{"formula": "NaSr3PdO6", "sg": "R-3c", "xc": "DFT-r2SCAN", "volume of the unit cell (hexagonal axes) [Å³]": 920.0, "number of atoms in the cell": 66}
{"formula": "PuMg2Sb2", "sg": "P-3m1", "xc": "r²SCAN+rVV10", "volume of the unit cell (5 atoms) [Å³]": 139.8}